First-principles data

LiYPtSi (space group #216)
functional: MACE-MPA-0 (machine-learned potential)
lowest zone-center optical phonon frequency (negative if imaginary): 139.2 1/cm

H (space group #139), at a pressure of 2 GPa
functional: rVV10
lowest zone-center optical phonon frequency (negative if imaginary): 238.0 1/cm

Mn$_3$Ni$_2$ (space group #123)
functional: PBEsol
remark: doubtful
lowest zone-center optical phonon frequency (negative if imaginary): 82.52 1/cm

CaS$_3$ (space group #41), (001) biaxial strain, ε$_∥$ = -2.25%, ε$_⊥$ = 0
functional: r²SCAN
lowest zone-center optical phonon frequency (negative if imaginary): 15.90 1/cm

GeSiC (space group Imm2), +3% uniaxial strain along [100], other dimensions held
functional: PBEsol
lowest zone-center optical phonon frequency (negative if imaginary): 121.8 1/cm

K$_2$HgSiSe$_4$ (space group #121)
functional: HISS
lowest zone-center optical phonon frequency (negative if imaginary): 38.23 1/cm

Ge4SnSSe4 (space group R3m)
functional: r²SCAN
lowest zone-center optical phonon frequency (negative if imaginary): 35.34 1/cm

CoFCl (space group #11)
functional: LDA
remark: doubtful: it relaxed to a cell whose proportions differ from the given one's by over 8%
lowest zone-center optical phonon frequency (negative if imaginary): 130.5 1/cm